h-BN (P6₃/mmc); GFN1-xTB (tight binding); conventional cell volume: 37.29 Å³; number of formula units Z: 2
Cs₂IBrF₂ (I4mm); r²SCAN; conventional cell volume: 395.2 Å³; number of atoms in the cell: 12
GeSc2S2Te2 (I-4m2); PET-MAD-S 1.6 (machine-learned potential); unit cell volume: 355.1 Å³; number of atoms in the cell: 14
GeSnO₃ (Amm2); GGA-PBE; conventional cell volume: 139.0 Å³; number of formula units Z: 2; volume per atom: 13.90 Å³
Sb₄SeTe₅ (C2/m); PBE+D3(BJ); unit-cell volume: 608.3 Å³; number of formula units Z: 2
Sc₅Pd (C2/m); PET-MAD-S 1.6 (machine-learned potential); volume of the conventional unit cell: 270.7 Å³; number of atoms in the cell: 12
NaFeO₆I (P312); MACE-MPA-0+D3(BJ) (machine-learned potential); unit cell volume: 114.2 Å³; number of formula units Z: 1
V₄FeSe₄ (I4/m); GGA-PBEsol; volume of the unit cell: 283.0 Å³; number of formula units Z: 2
Zr₂TiCl₆ (Cm); r²SCAN+rVV10; conventional cell volume (18 atoms): 373.3 Å³
rhombohedral BaCeO3 (R-3c); HSE06+D3; conventional cell volume (hexagonal axes): 494.4 Å³; number of formula units Z: 6
Au₂CdSnS₄ (I4̄2m); PET-OMat-S+D3(BJ) (machine-learned potential); unit cell volume (16 atoms): 382.4 Å³
RbLaSeS (R3m); r²SCAN+rVV10; cell volume (hexagonal axes): 383.4 Å³; number of formula units Z: 3
face-centered cubic Co; r²SCAN; unit cell volume: 43.41 Å³; number of atoms in the cell: 4
RbSi (P3m1); rev-vdW-DF2; unit cell volume (Z = 2): 144.5 Å³
Y₂ReRu₂ (Immm); MACE-MPA-0 (machine-learned potential); conventional cell volume: 206.9 Å³; number of atoms in the cell: 10; volume per atom: 20.69 Å³
SrYSe2F (P4/nmm); PET-OMat-S (machine-learned potential); volume of the conventional unit cell: 247.2 Å³; number of formula units Z: 2